Calculated properties

r2SCAN+rVV10 run on Ba₂LaAlSe₅ [Cmc2₁, No. 36] finished: average partial charge on barium by Bader partitioning = 1.46 e, average partial charge on lanthanum by Bader partitioning = 1.83 e, average partial charge on aluminum by Bader partitioning = 2.17 e, average partial charge on selenium by Bader partitioning = -1.38 e
r2SCAN run on Pt₂Ge [P4/nmm, No. 129] finished: average partial charge on platinum by Bader partitioning = -0.38 e, average partial charge on germanium by Bader partitioning = 0.77 e
r2SCAN+U run on MgV₄O₁₀·4H₂O [P-1, No. 2] finished: average partial charge on magnesium by Bader partitioning = 1.79 e, average partial charge on vanadium by Bader partitioning = 2.22 e, average partial charge on oxygen by Bader partitioning = -1.12 e, average partial charge on hydrogen by Bader partitioning = 0.63 e
r2SCAN run on YRhAl11 [C2/m] finished: average partial charge on yttrium by Bader partitioning = 1.57 e, average partial charge on rhodium by Bader partitioning = -4.07 e, average partial charge on aluminum by Bader partitioning = 0.23 e
r2SCAN run on Co₂Zn₃Ga₇ [C2/c, No. 15] finished: average partial charge on cobalt by Bader partitioning = -0.55 e, average partial charge on zinc by Bader partitioning = 0.20 e, average partial charge on gallium by Bader partitioning = 0.07 e
r2SCAN+rVV10 run on SrAgPb₂Cl₈ [P2/m, No. 10] finished: average partial charge on silver by Bader partitioning = 0.81 e, average partial charge on strontium by Bader partitioning = 1.64 e, average partial charge on lead by Bader partitioning = 1.36 e, average partial charge on chlorine by Bader partitioning = -0.65 e
r2SCAN run on Y2Sc3Cu2 [C2/m] finished: average partial charge on yttrium by Bader partitioning = 0.97 e, average partial charge on scandium by Bader partitioning = 0.87 e, average partial charge on copper by Bader partitioning = -2.27 e
r2SCAN run on Mg₄PdCu [I422, No. 97] finished: average partial charge on magnesium by Bader partitioning = 1.32 e, average partial charge on palladium by Bader partitioning = -3.10 e, average partial charge on copper by Bader partitioning = -2.18 e
r2SCAN run on CoAgAl₂ [P4/mmm, No. 123] finished: average partial charge on cobalt by Bader partitioning = -2.40 e, average partial charge on silver by Bader partitioning = -0.84 e, average partial charge on aluminum by Bader partitioning = 1.62 e
r2SCAN run on Cu₂MgSiSeS₃ [Cm, No. 8] finished: average partial charge on copper by Bader partitioning = 0.50 e, average partial charge on magnesium by Bader partitioning = 1.67 e, average partial charge on silicon by Bader partitioning = 2.53 e, average partial charge on selenium by Bader partitioning = -1.18 e, average partial charge on sulfur by Bader partitioning = -1.34 e
r2SCAN run on La₂YAl [P4mm, No. 99] finished: average partial charge on lanthanum by Bader partitioning = 0.29 e, average partial charge on yttrium by Bader partitioning = 0.95 e, average partial charge on aluminum by Bader partitioning = -1.54 e
r2SCAN run on W₂Rh₄Pt₃ [C2/m, No. 12] finished: average partial charge on tungsten by Bader partitioning = 1.14 e, average partial charge on rhodium by Bader partitioning = -0.15 e, average partial charge on platinum by Bader partitioning = -0.56 e
r2SCAN run on Ni₄Pt₅ [C2/m, No. 12] finished: average partial charge on nickel by Bader partitioning = 0.42 e, average partial charge on platinum by Bader partitioning = -0.33 e
r2SCAN+rVV10 run on C2H6CsNO4S2 [P21/c] finished: average partial charge on cesium by Bader partitioning = 0.92 e, average partial charge on carbon by Bader partitioning = -0.21 e, average partial charge on oxygen by Bader partitioning = -1.41 e, average partial charge on nitrogen by Bader partitioning = -1.76 e, average partial charge on hydrogen by Bader partitioning = 0.09 e, average partial charge on sulfur by Bader partitioning = 3.17 e
r2SCAN run on Hf₂NiCu₃ [P4mm, No. 99] finished: average partial charge on hafnium by Bader partitioning = 1.49 e, average partial charge on nickel by Bader partitioning = -0.88 e, average partial charge on copper by Bader partitioning = -0.70 e
r2SCAN run on ordered Cs₀.₅Rb₀.₅BH₄ [R-3m, No. 166] finished: average partial charge on cesium by Bader partitioning = 0.86 e, average partial charge on rubidium by Bader partitioning = 0.87 e, average partial charge on boron by Bader partitioning = 1.80 e, average partial charge on hydrogen by Bader partitioning = -0.67 e
r2SCAN run on ScCo₂B₄ [Immm, No. 71] finished: average partial charge on scandium by Bader partitioning = 1.57 e, average partial charge on cobalt by Bader partitioning = 0.27 e, average partial charge on boron by Bader partitioning = -0.53 e
r2SCAN run on Y₂Au₄ZnSi₃ [P-4m2, No. 115] finished: average partial charge on yttrium by Bader partitioning = 1.80 e, average partial charge on gold by Bader partitioning = -1.27 e, average partial charge on zinc by Bader partitioning = 0.40 e, average partial charge on silicon by Bader partitioning = 0.37 e
r2SCAN run on BaZn₃Sn₄O₁₂ [Im-3, No. 204] finished: average partial charge on barium by Bader partitioning = 1.54 e, average partial charge on zinc by Bader partitioning = 1.35 e, average partial charge on tin by Bader partitioning = 2.57 e, average partial charge on oxygen by Bader partitioning = -1.32 e
r2SCAN run on CoRh₅Ir₄ [P4/mmm, No. 123] finished: average partial charge on cobalt by Bader partitioning = 0.37 e, average partial charge on rhodium by Bader partitioning = 0.01 e, average partial charge on iridium by Bader partitioning = -0.11 e
r2SCAN+rVV10 run on C₆H₅N₃O₄ [P-1, No. 2] finished: average partial charge on carbon by Bader partitioning = 0.12 e, average partial charge on hydrogen by Bader partitioning = 0.21 e, average partial charge on oxygen by Bader partitioning = -0.50 e, average partial charge on nitrogen by Bader partitioning = 0.08 e
r2SCAN run on LaMnZn₁₁ [C2/m, No. 12] finished: average partial charge on lanthanum by Bader partitioning = 1.38 e, average partial charge on manganese by Bader partitioning = 0.31 e, average partial charge on zinc by Bader partitioning = -0.15 e
r2SCAN run on NbNi₆In [P4/mmm, No. 123] finished: average partial charge on niobium by Bader partitioning = 1.28 e, average partial charge on nickel by Bader partitioning = -0.30 e, average partial charge on indium by Bader partitioning = 0.53 e
r2SCAN run on ordered TiGa₀.₅Al₂.₅ [Pbam, No. 55] finished: average partial charge on titanium by Bader partitioning = 0.91 e, average partial charge on gallium by Bader partitioning = -1.21 e, average partial charge on aluminum by Bader partitioning = -0.12 e
r2SCAN run on ordered Hf₁.₅Ti₀.₅CSe [P3m1, No. 156] finished: average partial charge on hafnium by Bader partitioning = 1.82 e, average partial charge on titanium by Bader partitioning = 1.58 e, average partial charge on carbon by Bader partitioning = -2.23 e, average partial charge on selenium by Bader partitioning = -1.29 e
r2SCAN run on Pd₈SbTe₂ [C2/m, No. 12] finished: average partial charge on palladium by Bader partitioning = -0.15 e, average partial charge on antimony by Bader partitioning = 0.63 e, average partial charge on tellurium by Bader partitioning = 0.29 e
r2SCAN run on CaZnF4 [P21/c] finished: average partial charge on calcium by Bader partitioning = 1.70 e, average partial charge on zinc by Bader partitioning = 1.52 e, average partial charge on fluorine by Bader partitioning = -0.80 e
r2SCAN run on Fe₃Rh₁₂Pt [P4/mmm, No. 123] finished: average partial charge on iron by Bader partitioning = 0.78 e, average partial charge on rhodium by Bader partitioning = -0.17 e, average partial charge on platinum by Bader partitioning = -0.30 e
r2SCAN run on Sr₂Pd₂ZnAl [Ibam, No. 72] finished: average partial charge on strontium by Bader partitioning = 1.29 e, average partial charge on palladium by Bader partitioning = -2.05 e, average partial charge on zinc by Bader partitioning = 0.07 e, average partial charge on aluminum by Bader partitioning = 1.45 e
r2SCAN run on ScZr2NiAg2Al3 [Amm2] finished: average partial charge on scandium by Bader partitioning = 1.57 e, average partial charge on zirconium by Bader partitioning = 1.48 e, average partial charge on nickel by Bader partitioning = -2.89 e, average partial charge on silver by Bader partitioning = -2.13 e, average partial charge on aluminum by Bader partitioning = 0.87 e
r2SCAN run on Ni₈Ga₂P [Immm, No. 71] finished: average partial charge on nickel by Bader partitioning = -0.06 e, average partial charge on gallium by Bader partitioning = 0.38 e, average partial charge on phosphorus by Bader partitioning = -0.27 e
r2SCAN run on TiCu₂P [I4₁/amd, No. 141] finished: average partial charge on titanium by Bader partitioning = 1.40 e, average partial charge on copper by Bader partitioning = 0.02 e, average partial charge on phosphorus by Bader partitioning = -1.45 e